DFT results

| Compound | Symmetry | Functional | Remark | Result |
|---|---|---|---|---|
| tetragonal Pt9Sn2Sb | P4/mmm | DFT (r2SCAN) | - | ε_2 at 3 eV excluding the intraband (Drude) term 21; ε_2 at 5 eV excluding the intraband (Drude) term 9.5 |
| rhombohedral LiScS2 | R-3m | r2SCAN shifted to the HSE06 gap | - | calculated absorption onset relative to the band gap 1.13 eV; optical absorption edge at 10 μm⁻¹ (direct transitions only) 3.74 eV; coefficient of direct absorption for 589 nm light 0.00 per μm; maximum theoretical PV efficiency for a 0.5-micrometer-thick absorber (direct absorption only) 0.5 % |
| monoclinic Cd2Sn2SbAs3 | C2 | r2SCAN + spin-orbit coupling | The undoped crystal's own electrons and holes change the coefficient by 10 μV/K or more up to 10¹⁹ per cm³ at 300 K, up to 10¹⁹ at 600 K and up to 10²⁰ at 900 K, and the second set's often at heavier doping and lower temperature too. Those values, of which some even have their sign reversed, hang on the gap, and on giving electrons and holes the same relaxation time. r2SCAN usually makes a gap too narrow. HSE06 gives these bands a gap of 0.11 eV | intrinsic thermopower at 300 K with a scattering rate proportional to the density of states -93 μV K⁻¹; intrinsic thermopower at 600 K with a scattering rate proportional to the density of states -58 μV K⁻¹; intrinsic thermopower at 900 K with a scattering rate proportional to the density of states -44 μV K⁻¹ |
| InGaS3 | P61 | DFT (r2SCAN) | - | number of 3p electrons per sulfur atom in filled states 4.6; mean energy of the filled sulfur 3p states measured from the valence band edge -1.95 eV |